First-principles data

Formula	Symmetry	System	Method	Remark	Result
CeYPt₂	Amm2	-	r2SCAN	-	V_zz(Y) 1.19 ×10²¹ V/m²
Ti5Ge3N	P63/mcm	neutral Ti vacancy (8-fold site), 36-atom cell	PBEsol	-	D(E) averaged from about 0.4 eV below to about 0.4 eV above E_F 0.623 states/eV per atom
Mg₂Te₃O₈	C2/c	positive charge carriers (holes)	r2SCAN + spin-orbit coupling	-	maximum S²σ/τ at 300 K 15 ×10¹⁰ W/(m K² s); maximum S²σ/τ at 600 K 21 ×10¹⁰ W/(m K² s)
RbInBiH	R3m	-	HSE06	doubtful	direction-averaged hole mass m_h (harmonic mean) 0.068 m_0
Y₂BiSbO₈	Cmmm	(0 1 0) slab, 7.2 Å film	LDA	-	surface IP 7.27 eV
Si₂Se	Cmcm	-	r2SCAN+rVV10	-	magnetization M 0.00 μ_B/atom
ErCd₂	P6/mmm	-	r2SCAN	-	unscreened Drude plasma frequency ħω_p 5.67 eV; minimum Drude plasma frequency over polarization directions 4.98 eV; position of the lowest plasmon resonance 7.59 eV; negative of the ratio of the real to the imaginary part of the permittivity at 633 nm 0.64; solar absorptance at zero transmittance 40 %; luminous transmittance of a 10 nm thick film 43 %
Sb₃AsO₆	R-3m	(01-11) slab	r2SCAN+rVV10	-	γ_surf 0.27 J/m²
TiPdAl	P6₃/mmc	-	optB88-vdW	-	volume per atom 15.3 Å^3/atom
NiAs	P-6m2	-	r2SCAN	-	average QTAIM atomic volume of Ni 11.3 Å³; average QTAIM atomic volume of As 17.4 Å³
VSn₂	P6₂22	-	r2SCAN	-	ΔH_f 0.14 eV atom⁻¹
La₂NiIr₃As₄	P-4m2	-	r2SCAN	-	ΔH_f -0.88 eV atom⁻¹